Computed values

With r²SCAN, we obtain for K2Ni2USe4 (space group P-1) an ωp of 1.21 eV, an RMS Fermi velocity of 2.36 ×10⁵ m/s, a figure of merit ρ0λ of 82.8 ×10⁻¹⁶ Ω m², a lowest Drude plasma frequency of 0.10 eV, a Drude plasma energy (maximum over directions) of 1.70 eV and a ρλ product along the best axis of 45.3 ×10⁻¹⁶ Ω m². Calculations on orthorhombic caesium tetrachlorocuprate (space group Pnma) with r2SCAN+rVV10 yield a cV(298 K) of 0.356 J/g·K. With r²SCAN, we obtain for the (110) face of tetragonal Mn2Ir3Al2 (space group I4/mmm) a work function φ of 4.90 eV. With HSE06+SOC, we obtain for electrons in CaNb2O6 (space group Pbcn) (remark: The electrons are so heavy that they may hop rather than move in bands, which the calculation assumes) a Seebeck coefficient (1e+18 cm⁻³ doping, 900 K) of -864 uV/K, a Seebeck coefficient (1e+19 cm⁻³ doping, 900 K) of -666 uV/K, a Seebeck coefficient (1e+20 cm⁻³ doping, 900 K) of -467 uV/K and a Seebeck coefficient (1e+21 cm⁻³ doping, 900 K) of -267 uV/K. With r²SCAN, we obtain for tetragonal Ca2MgBiN (space group P4/mmm) (absolute temperature 600 K) a frequency at 50% cumulative lattice thermal conductivity of 62 cm⁻¹ and a frequency at 90% cumulative lattice thermal conductivity of 264 cm⁻¹. With r2SCAN+rVV10, we obtain for orthorhombic Ba2ZnHfTe5 (space group Cmc2_1) a heat of formation of -1.36 eV per atom. With r2SCAN+U+rVV10, we obtain for orthorhombic RbMn2Cl5 (space group Cmcm) a Rb-projected ⟨ωph⟩ of 80 cm⁻¹, a Mn-projected ⟨ωph⟩ of 143 cm⁻¹ and a Cl-projected ⟨ωph⟩ of 159 cm⁻¹. With HSE, we obtain for a defect pair of N at the O position and a Li interstitial defect in α-quartz silicon(IV) oxide an Eb ((N_O-Li_i)^{+} from N_O^{0} + Li_i^{+}, positive = bound) of 0.14 eV and an Eb ((N_O-Li_i)^{0} from N_O^{-} + Li_i^{+}, positive = bound) of 1.57 eV. Calculations on orthorhombic Hf2ZrIrAu2Ga3 (space group Amm2) with r²SCAN yield a Zr quadrupolar coupling constant CQ (absolute value) of 21.5 MHz and a position of the highest-frequency peak in the zirconium NQR spectrum of 6.26 MHz. Calculations on Ba3Sr5Mo8O24 (space group P222) with r2SCAN+U yield an energy separation to the next valence band of the same spin of 0.01 eV. With HSE, we obtain for monoclinic Ga2Al8As5P5 (space group C2) a theoretical minimum direct band gap of 1.98 eV, a mass density of 3.39 g/cm3 and an E_compound − E_competing phases of 8 meV/atom. Calculations on tetragonal V4GaGe (space group P4/mmm) with DFT-LDA (remark: doubtful: it includes the strain energy of another functional's geometry) yield a heat of formation of -0.29 eV per atom. Calculations on ZrTi2Ga2 (space group P4/mbm) with r²SCAN (remark: The state that began with all its spins parallel has lost its moments, and lies 24 meV per spin above this order in r2SCAN, which is far less than parallel spins do in the model. So its spins don't follow the model, and none of these values can be relied on) yield a mean local plus induced spin moment per Ti atom of 1.16 μ_B. With r²SCAN, we obtain for amorphous B69H25Si6 at 1.876 g/cm³ (remark: a learned potential made the glass) a static dielectric constant of 11.457. Calculations on cubic antiperovskite Ca3SbN with r²SCAN yield a static dielectric constant of 23.1. Calculations on cubic La6Sn2ON (space group Fm-3m) with r2SCAN+rVV10 yield a nearest-neighbour La–N distance of 2.51 Å, a nearest-neighbour La–O distance of 2.55 Å and a nearest-neighbour La–Sn distance of 3.58 Å. With MACE-MPA-0 (machine-learned potential), we obtain for Ca6HfS8 (space group Fm-3m) a polycrystalline P-wave velocity of 5.561 km s⁻¹, a polycrystalline shear wave velocity of 3.282 km s⁻¹ and a Debye temperature (elastic) of 373.1 K. With HSE, we obtain for monoclinic LiCaBr3 (space group P2_1/m) a theoretical minimum direct band gap of 5.97 eV and a theoretical energy gap including spin-orbit interaction of 5.84 eV. Calculations on Sr2Ag9In3 (space group Cmcm) with r²SCAN yield a theoretical band-gap energy of 0.00 eV. With r2SCAN with HSE06 band edges, we obtain for ErAs on CdZnTe2(001) (remark: this method failed a lab check: a barrier's change between two contacts on one III–V crystal; this method failed a lab check: a barrier's change between two nitrides or other such compounds on Si or Ge; 4f levels left out) an Ec − EF at the interface of 1.35 eV and an EF − Ev at the interface of 0.13 eV. Calculations on BaGaH5 (space group F-43m) with HSE yield a min. optical phonon freq. at Γ (imag. as negative) of 109.0 cm⁻¹. With r²SCAN, we obtain for the (105) face of tetragonal CaNi2Ge2 (space group I4/mmm) (non-spin-polarized) a γ_surf of 1.16 J/m^2. With r²SCAN, we obtain for TaWB (space group Cmcm) an optical reflectivity R at 450 nm of 50 %, an optical reflectivity R at 550 nm of 51 %, an optical reflectivity R at 633 nm of 53 % and an optical reflectivity R at 650 nm of 53 %. Calculations on Au3Pd (space group I4/mmm) (on the lattice of Au3Cu) with MS1 yield a N(E) within ~0.2 eV of EF of 0.305 states/eV per atom.